Computed values

| Compound | Space group | Functional | Result |
|---|---|---|---|
| ZrMnGe2 | P4/nmm | DFT (r2SCAN) | volume of the unit cell (Z = 2) 134.3 Å³ |
| ErSCl | Pmmn | HSE06+D3 | volume of the unit cell 149.7 Å³; number of formula units Z 2 |
| Ba4Te3Se | Pm-3m | optB86b-vdW | cell volume (8 atoms) 328.3 Å³ |
| ZnCdTi4O10 | Amm2 | SevenNet-0 (machine-learned potential) | volume of the conventional unit cell (32 atoms) 460.4 Å³; volume per atom 14.39 Å³ |